Calculated properties

Q: What does SevenNet-l3i5 (machine-learned potential) give for CuPt-ordered InGaSb2 (space group R3m)?
A: The unit cell volume (hexagonal axes, 12 atoms) is 399.8 Å³.

Task: estimate the r²SCAN result for Hf3ZrO8 (space group P2/m).
Answer: cell volume 150.2 Å³ and number of formula units Z 1

Task: estimate the r²SCAN result for MnPd3Pt2 (space group Cmmm).
Answer: conventional cell volume (12 atoms) 179.0 Å³

Q: What does MS0 give for Ca2Pb2Te3S (space group I4/mmm)?
A: The unit cell volume is 505.2 Å³ and the number of atoms in the cell is 16.

Task: estimate the TM result for ReFeB2 (space group Amm2).
Answer: conventional cell volume 71.79 Å³, number of atoms in the cell 8 and volume per atom 8.974 Å³

Q: What does MACE-MPA-0 (machine-learned potential) give for LT-zirconium molybdate?
A: The unit cell volume (Z = 2) is 444.7 Å³.

Q: What does r²SCAN give for Y3Zr4 (space group P63/m)?
A: The volume of the unit cell (Z = 2) is 377.7 Å³ and the volume per atom is 26.98 Å³.

Q: What does SevenNet-l3i5 (machine-learned potential) give for ZrHfO4 (space group P4/mmm)?
A: The unit cell volume is 66.88 Å³, the number of formula units Z is 1 and the volume per atom is 11.15 Å³.

Q: What does PET-MAD-S 1.6 (machine-learned potential) give for B8P3As2Sb3 (space group P3m1)?
A: The volume of the conventional unit cell (16 atoms) is 233.0 Å³.

Q: What does bond-order (force field) give for wurtzite cadmium telluride?
A: The unit cell volume is 136.3 Å³, the number of formula units Z is 2 and the volume per atom is 34.08 Å³.

Task: estimate the r2SCAN+U+rVV10 result for beta-titanium tribromide.
Answer: volume of the unit cell (8 atoms) 231.8 Å³ and volume per atom 28.97 Å³

Q: What does r2SCAN+rVV10 give for ArTl2ThN2 (space group R-3m)?
A: The unit cell volume (hexagonal axes) is 447.3 Å³ and the number of formula units Z is 3.

Task: estimate the r²SCAN result for W3B4 (space group Immm).
Answer: cell volume 134.9 Å³ and number of atoms in the cell 14

Task: estimate the rVV10 result for Sb2AsP9 (space group P1).
Answer: cell volume V (12 atoms) 269.2 Å³

Q: What does GGA-PBEsol give for LaLu2Y3Bi6 (space group C2/m)?
A: The volume of the conventional unit cell is 736.1 Å³, the number of formula units Z is 2 and the volume per atom is 30.67 Å³.

Task: estimate the r2SCAN+D3(BJ) result for Hf3S4Se2 (space group P31m).
Answer: unit cell volume (9 atoms) 210.3 Å³

Task: estimate the GGA-PBEsol result for Ti4N2O5 (space group I4cm).
Answer: unit cell volume (88 atoms) 845.6 Å³

Q: What does HSE give for Sr2Co2GaGe (space group P4mm) (remark: doubtful: a missing or small moment may come from starting with too little spin, or none)?
A: The cell volume V (Z = 1) is 144.9 Å³ and the volume per atom is 24.15 Å³.

Task: estimate the HSE result for CrRu2Ni9 (space group P4/mmm).
Answer: cell volume (Z = 1) 143.0 Å³ and volume per atom 11.91 Å³

Q: What does r²SCAN give for Sn6SSe3Te2 (space group Pmm2)?
A: The unit-cell volume (Z = 1) is 348.0 Å³.

Task: estimate the HSE result for GaAlGeO5 (space group C2/m).
Answer: unit cell volume (Z = 4) 351.7 Å³

Q: What does r2SCANh give for RbNaMoO4 (space group Pna21)?
A: The volume of the unit cell is 539.6 Å³, the number of formula units Z is 4 and the volume per atom is 19.27 Å³.

Q: What does r2SCAN+rVV10 give for PbSn2(SO4)2(SeO4)4 (space group P-1)?
A: The conventional cell volume (Z = 1) is 450.8 Å³.

Task: estimate the r2SCAN+rVV10 result for Ge2Y2O5 (space group P-3m1).
Answer: unit cell volume (9 atoms) 130.7 Å³